Calculated properties

Formula, Space group, Theory, Unit cell volume [Å³], Number of formula units Z, Volume per atom [Å³]
BaRu2SnO6, P4/mmm, SevenNet-0 (machine-learned potential), 129.1, 1, 12.91